Computed values

Task: estimate the r2SCAN meta-GGA result for Ge1 Rh2 Y6 [Immm].
Answer: net magnetization 0.00 Bohr magnetons per atom

Task: estimate the r2SCAN meta-GGA result for Ge4 Sc2 V3 [P21/c].
Answer: enthalpy of formation -0.68 eV/atom

Task: estimate the r2SCAN meta-GGA result for Cu2 Pa1 Sn1 [P63/mmc].
Answer: real part of the dielectric function at 633 nm 1.5 and optical dielectric constant (imaginary part, 633 nm) 22

Q: What does r2SCAN+rVV10 give for C12H12BN8Tl [P-1]?
A: The bulk elastic modulus is 14 GPa.

Task: estimate the N12 result for Al5 As4 In2 Sb3 [R3m].
Answer: lowest optical-branch frequency at the BZ center (negative for an imaginary mode) 26.33 cm⁻¹

Task: estimate the r2SCAN+U result for a (11-20) slab of Cr1 H6 O6 Rb3 [R-3c] (outermost layer 2 Rb, subsurface 2 O).
Answer: occupied surface-state energy relative to the VBM 0.16 eV and scalar surface stress ½ Tr f (positive if tensile) 0.4 N/m

Q: What does r2SCAN + SOC give for positive charge carriers (holes) in O4 Pb2 Ti1 [Pnma]?
A: The S at carrier concentration 1e+18 cm⁻³ and T = 300 K is 623 uV/K, the S at carrier concentration 1e+19 cm⁻³ and T = 300 K is 425 uV/K, the S at carrier concentration 1e+20 cm⁻³ and T = 300 K is 231 uV/K and the S at carrier concentration 1e+21 cm⁻³ and T = 300 K is 74 uV/K.

Q: What does r2SCAN + SOC give for Sc1 Se3 Si1 [R-3] (remark: The undoped crystal's own electrons and holes change the coefficient by 10 μV/K or more up to 10¹⁸ per cm³ at 900 K, and the second set's often at heavier doping and lower temperature too. Those values hang on the gap, and on giving electrons and holes the same relaxation time. r2SCAN usually makes a gap too narrow. HSE06 gives these bands a gap of 2.02 eV)?
A: The intrinsic a-axis thermopower at 900 K is -571 uV/K and the Seebeck tensor component S_cc at 900 K without doping is 957 uV/K.

Task: estimate the r2SCAN shifted to the HSE06 gap result for Cd1 F8 Hg2 Sr1 [I-4m2].
Answer: n(E ⊥ c) at 589 nm 1.66 and n_c(589 nm) 1.67

Task: estimate the r2SCAN meta-GGA result for MnFe3Al4 [I4/mmm].
Answer: net magnetization 0.71 Bohr magnetons per atom

Q: What does r2SCAN meta-GGA give for Ca1 Mg2 [I4/mmm]?
A: The EFG tensor eigenvalue V_zz for Ca is -0.51 ×10²¹ V/m², the asymmetry parameter η of the Ca EFG tensor is 0.07, the magnitude of C_Q(Ca) is 0.504 MHz, the highest ν_NQR(Ca) is 0.108 MHz, the EFG tensor eigenvalue V_zz for Mg is -0.06 ×10²¹ V/m² and the asymmetry parameter η of the Mg EFG tensor is 0.03.

Task: estimate the r2SCAN+rVV10 result for C8H9NO6 [Pc].
Answer: minimum hydrogen–oxygen bond distance d_min 1.01 Å, minimum hydrogen–nitrogen bond distance d_min 1.05 Å, minimum carbon–hydrogen bond distance d_min 1.08 Å and minimum carbon–oxygen bond distance d_min 1.21 Å

Task: estimate the r2SCAN+U result for Ni7(TeO3)6Cl2 [R-3].
Answer: stiffness matrix element C11 73.2 GPa, stiffness matrix element C12 35.4 GPa, stiffness matrix element C13 44.8 GPa, stiffness matrix element C33 111 GPa, stiffness matrix element C44 34.6 GPa and stiffness matrix element C14 13.4 GPa

Q: What does r2SCAN meta-GGA give for FeCo3B4 [Pm] (remark: metallic, and in good metals electrons carry most of the heat)?
A: The B/G is 1.87, the speed of sound (longitudinal) is 8.22 km s⁻¹, the shear wave velocity is 4.59 km s⁻¹, the average speed of sound is 5.11 km s⁻¹, the Debye temperature (Θ_D) is 771 K and the minimum lattice thermal conductivity is 2.5 W/m·K.

Q: What does r2SCAN+U give for Ca1 Mn1 Na1 O4 [Cmcm]?
A: The V/N is 13.6 Å^3/atom.

Q: What does r2SCAN meta-GGA give for CaMg2F6 [C2/m] (at 300 K)?
A: The phonon thermal conductivity along the a axis is 4.4 W/m·K, the b-axis lattice thermal conductivity is 6.6 W/m·K and the c-axis phonon thermal conductivity k_ph is 4.4 W/m·K.